## antifluorite potassium telluride
PBEsol+D3(BJ) results
lowest zone-center optical phonon frequency (negative if imaginary): 118.4 cm⁻¹

## Ba2LaNbO6 (C2/m)
GGA-PBEsol results
computed E_g (direct): 3.264 eV

## Bi2SbSe3 (P-3m1)
r2SCAN+rVV10 results
atomic volume: 30 Å3/atom

## NaBaGdWO6 (F-43m)
HSE results
computed E_g^dir: 3.89 eV

## ruthenium monosilicide (RuSi) (P213), with the lattice vectors of FeSi
HSE results
remark: doubtful: the step to a band edge, which was taken from another method's bands, may not hold here
computed band gap: 0.5 eV

## InAl2N3 (I-4m2)
r2SCAN+D3(BJ) results
remark: doubtful
hole eff. mass (directional harmonic avg.): 0.561 m0

## SrPbTi2O6 (I-42m), (001) biaxial strain, ε_∥ = +1%, ε_⊥ = 0
GGA-PBE results
remark: doubtful
hole eff. mass (directional harmonic avg.): 1.692 m0

## ordered Hf0.5Ti0.5ZnAl2 (P4/mmm)
r²SCAN results
density: 6.14 g cm⁻³
E_hull (compound itself excluded from the hull): 7 meV atom⁻¹
E_coh per atom: 3.96 eV/atom
DOS at the Fermi level: 0.26 per eV per atom

## KNiCoSe2 (C222)
r²SCAN results
largest atomic magnetic moment: 2.12 Bohr magnetons
saturation magnetic polarisation J_s: 0.00 T
magnitude of the spin polarization at the Fermi level: 0.0 %
FM stabilisation energy against the most favourable competing order: -19 meV per magnetic atom

## RbPaS3 (Pm-3m)
HSE results
atomic volume: 29 Å3/atom

## Al4P2S3 (Cmc21)
HSE results
atomic volume: 22 Å3/atom

## CsCl-type TiRu(110) surface, 10.9 Å slab
GGA-PBE results
near-Fermi-level density of states (DOS, window half-width ≈ 0.2 eV): 0.717 states/eV per atom

## Na2CuTaS4 (I-42m)
r²SCAN results
atomic volume: 20 Å3/atom

## PbAlS2F (P4/mmm), +2.25% [001]/[100] shear strain
GGA-PBEsol results
remark: without LO-TO splitting
top zone-centre optical mode: 464 cm⁻¹

## galena (lead sulfide) (Fm-3m), neutral Pb vacancy, 32-site supercell, μ_Pb at the Pb-rich limit
DFT-LDA results
remark: doubtful: it includes the strain energy of another functional's geometry
ΔE_f: 2.7 eV

## rhombohedral perovskite potassium niobate, uniaxially strained by -0.5% along [0001]
GGA-PBEsol results
lowest zone-center optical phonon frequency (negative if imaginary): 178.2 cm⁻¹
average lattice thermal conductivity at 300 K: 8.240 W/m·K
κ_lat ⊥ c at 300 K: 8.378 W/m·K
c-axis phonon thermal conductivity κ_ph at T = 300 K: 7.965 W/m·K
isotopically pure lattice thermal conductivity κ_pure at 300 K, averaged over x, y and z: 8.289 W/m·K
measured: unstrained KNbO3 (orthorhombic, Amm2): thermal conductivity = 4 W/(m K)